Within DFT (r2SCAN), Co2NiTe4 (No. 12) is found to have a unit-cell volume of 281.7 Å³ and a number of formula units Z of 2.
Ga2In2PSb3 (No. 156) was studied in r²SCAN+D3(BJ)-ATM, where its conventional cell volume equals 233.6 Å³ and its number of formula units Z equals 1.
Within DFT-PBEsol, NaCl-type LuSe is found to have a cell volume of 171.0 Å³, a number of formula units Z of 4 and a volume per atom of 21.37 Å³.
PbHgSc4 (No. 187) was studied in DFT-PBEsol, where its unit-cell volume (Z = 1) equals 132.7 Å³ and its volume per atom equals 22.12 Å³.
Within DFT (r2SCAN), Sn2ZnMgO6 (No. 146) is found to have a volume of the conventional unit cell (hexagonal axes) of 335.4 Å³ and a number of formula units Z of 3.
TaPCl10 (P-1) was studied in r²SCAN+rVV10, where its unit-cell volume (Z = 2) equals 618.7 Å³.
CsCl-type RuSi was studied in DFT-PBEsol, where its unit cell volume equals 24.69 Å³, its number of formula units Z equals 1 and its volume per atom equals 12.34 Å³.
Within GFN1-xTB (tight binding), Mo2SSe3 (P-6m2) (remark: doubtful: it relaxed to a cell whose proportions differ from the given one's by over 8%) is found to have a unit cell volume of 235.4 Å³ and a number of atoms in the cell of 12.